Calculated properties

At the r2SCAN+D3(BJ)-ATM level, ordered SbSeBr0.75Cl0.25 (space group Cm) shows a unit cell volume (24 atoms) of 714.1 Å³ and a volume per atom of 29.75 Å³.
According to r2SCAN meta-GGA, YCrB4-type AlErB4 has a conventional cell volume of 239.5 Å³, a number of atoms in the cell of 24 and a volume per atom of 9.980 Å³.
At the r2SCAN meta-GGA level, Rb3CaAs2O8 (space group C2/m) shows a volume of the conventional unit cell (28 atoms) of 477.4 Å³ and a volume per atom of 17.05 Å³.
According to r2SCAN meta-GGA, Li6CSe (space group P-6m2) (remark: doubtful) has a volume of the conventional unit cell (8 atoms) of 104.8 Å³ and a volume per atom of 13.10 Å³.
According to DFT (PBE), Mg6SSe5 (space group Cm) has a unit cell volume (24 atoms) of 629.1 Å³ and a volume per atom of 26.21 Å³.
According to DFT (PBE), ZrGeO4 (zirconium germanate) (space group I-4m2) has a unit cell volume (Z = 2) of 153.8 Å³.
At the r2SCAN meta-GGA level, Au3RbCs2As2 (space group R-3m) shows a cell volume V (hexagonal axes) of 799.4 Å³ and a number of formula units Z of 3.
At the PBE+D3 level, zinc-blende cadmium oxide shows a unit cell volume of 136.0 Å³ and a number of formula units Z of 4.
According to r2SCAN+rVV10, TlAuCl4 (thallium tetrachloroaurate) (space group C2/c) has a cell volume of 649.2 Å³, a number of formula units Z of 4 and a volume per atom of 27.05 Å³.
According to rev-vdW-DF2, NbTe3 (space group P21/m) has a unit cell volume (Z = 2) of 217.0 Å³.
According to r2SCAN meta-GGA, Os2DyK3O9 (space group P-3m1) has a unit cell volume of 195.8 Å³ and a number of atoms in the cell of 15.
According to rev-vdW-DF2, TaMoS2Se2 (space group P-6m2) has a cell volume of 119.2 Å³ and a number of formula units Z of 1.
At the MACE-MPA-0 (machine-learned potential) level, InNi2Ti2 (space group P4/mbm) shows a volume of the conventional unit cell (Z = 2) of 151.2 Å³ and a volume per atom of 15.12 Å³.
At the r2SCAN meta-GGA level, BeWN2 (space group P3m1) shows a unit cell volume (4 atoms) of 35.92 Å³.
At the DFT-LDA level, SnSiO4 (space group Cmmm) shows a cell volume V of 116.3 Å³ and a number of formula units Z of 2.
According to r2SCAN meta-GGA, NbVN2 (space group Cm) has a cell volume V (Z = 8) of 311.9 Å³ and a volume per atom of 9.747 Å³.